Within GGA-PBE, Ag2Cu2OS [Cmm2] is found to have a volume of the conventional unit cell (Z = 2) of 229.6 Å³.
AgZn4Zr [F-43m] was studied in LDA, where its unit cell volume (Z = 4) equals 361.4 Å³ and its volume per atom equals 15.06 Å³.
Within GGA-PBEsol, Mo3Si4U2 [P2_1/c] is found to have a cell volume (Z = 2) of 291.8 Å³ and a volume per atom of 16.21 Å³.
CHfSbTi [P6_3mc] was studied in r²SCAN, where its unit-cell volume (Z = 2) equals 129.2 Å³.
BInTi3 [Pm-3m] was studied in HSE, where its cell volume V (Z = 1) equals 79.43 Å³ and its volume per atom equals 15.89 Å³.
Within GGA-PBEsol, AgSb [I4_1/amd] is found to have a unit cell volume (Z = 4) of 172.9 Å³.
Within r2SCAN+rVV10, CdMg2O3 [P-3m1] is found to have a cell volume V of 62.76 Å³, a number of formula units Z of 1 and a volume per atom of 10.46 Å³.
Bi2ClO4Sm [P4/mmm] was studied in r2SCAN+rVV10, where its conventional cell volume (Z = 1) equals 135.4 Å³ and its volume per atom equals 16.93 Å³.
Within optB88-vdW, C15 HoIr2 is found to have a volume of the conventional unit cell (24 atoms) of 431.3 Å³.
ordered In0.8Ga0.2Sb0.6As0.4 [R3m] was studied in r²SCAN, where its conventional cell volume (hexagonal axes) equals 936.7 Å³, its number of atoms in the cell equals 30 and its volume per atom equals 31.22 Å³.
AsHf4Rh4Sb3 [P-43m] was studied in r²SCAN, where its unit cell volume equals 239.1 Å³, its number of formula units Z equals 1 and its volume per atom equals 19.92 Å³.
Ce3O16P4 [P3_221] was studied in r²SCAN, where its unit cell volume equals 1102 Å³ and its number of atoms in the cell equals 69.
Within r2SCAN+rVV10, Mn3Mo2Si [R-3m] is found to have a conventional cell volume (hexagonal axes, 18 atoms) of 227.1 Å³ and a volume per atom of 12.62 Å³.
Within SevenNet-0 (machine-learned potential), ScYO3 [R3c] is found to have a conventional cell volume (hexagonal axes) of 397.8 Å³ and a number of formula units Z of 6.
Within r²SCAN, Nb2V3Zn [Amm2] is found to have a volume of the conventional unit cell of 180.6 Å³ and a number of formula units Z of 2.
AlNbO4 (aluminum niobate) [I-4m2] was studied in SCAN, where its volume of the unit cell (Z = 2) equals 136.1 Å³ and its volume per atom equals 11.35 Å³.